Simulation summary

Crystal & Symmetry & Case & Functional & Remark & Result & experiment \\
\hline
Ga7 N8 Sc1 & Cm & Ga_i & r2SCAN with HSE06 band edges & further charges may be stable & emission width at 300 K (hole capture at charge +1) 0.58 eV & - \\
chalcopyrite InGaP2 & I-42d & - & r2SCAN shifted to the HSE06 gap & - & theoretical onset above band gap 0.05 eV; onset of direct absorption at 10 per μm 3.05 eV; direct absorption at 589 nm 1.8 per μm; efficiency of an ideal solar cell 0.5 μm thick by direct absorption 21.2 % & - \\
Zn(N3)2 (zinc azide) & P21/c & C_N & r2SCAN+rVV10, against HSE06's band edges & - & defect's deepest level, from the nearer band edge 1.50 eV; dopant acceptor level above the valence-band top 1.50 eV & - \\
Cs1 F7 Rb2 Ti1 & P4/mbm & - & r2SCAN shifted to the HSE06 gap & - & onset of direct absorption at 1 per μm 5.35 eV; theoretical onset above band gap 0.33 eV; onset of direct absorption at 10 per μm 7.40 eV; direct absorption at 589 nm 0.00 per μm; efficiency of an ideal solar cell 0.5 μm thick by direct absorption 0.0 % & - \\
P6/mmm SrAg5(10-10) on Cmcm CaTi2O4(001) & - & - & r2SCAN+rVV10 & - & work of separation 1.37 J/m²; shortest distance across 2.56 Å; contact potential 1.45 eV & - \\
Fe3PtN & Pm-3m & (110) surface, ending in half a plane of Fe over FePtN & DFT-r2SCAN & - & surface energy 2.01 J/m2 & - \\
Cu2 Ge1 Mg2 & C2/c & - & DFT-r2SCAN & - & volume 15.9 Å³/atom & - \\
Fe7 Ni5 & C2/m & double counting: fixed, bands: r2scan, kelvin: 600 & r2SCAN+DMFT at 600 K with a fixed double counting & - & magnetic ions' share of the states at the poorer edge of the gap by DMFT, taken as 0 if there is no gap or a wide band sets it 0.00 %; mean lasting moment of the Fe atoms by DMFT 1.83 μB & - \\
Au1 Ir1 S2 & P63/mmc & at 600 K & DFT-r2SCAN & - & cubic forces at classical thermal displacements percent of harmonic 18; four phonon percent of heat carrying phonons scattering 19; tunnelling percent of conductivity 0.00 & - \\
C12H17N3O2S & Pc & - & r2SCAN+rVV10 & - & electron density of states mass 3.6 m_e; effective density of conduction states at 300 K 1.7e+20 per cm³; distance to the next conduction band 0.08 eV; hole mass 11 m_e; hole density of states mass 12 m_e; effective density of valence states at 300 K 1e+21 per cm³ & - \\
PbBi6Te10 & R-3m & - & r2SCAN+rVV10 & - & energy above hull 0.0 meV/atom; cohesive energy 2.85 eV/atom; density 7.66 g/cm³; formation energy with spin-orbit coupling -0.217 eV/atom & formation enthalpy = -333 kJ/mol, or -0.203 eV/atom (298 K) \\
Fe1 Ir5 Ti4 & P4/mmm & - & DFT-r2SCAN & - & interband ε2 (0.5 eV) 51; interband ε2 (0.75 eV) 45; interband ε2 (1 eV) 31; interband ε2 (1.25 eV) 20; interband ε2 (1.5 eV) 17; interband ε2 (2 eV) 20 & - \\